formula & space group & theory & volume of the unit cell [Å³] & number of atoms in the cell \\
\hline
orthorhombic GeY$_2$ & Pnnm, No. 58 & r²SCAN & 976.3 & 36 \\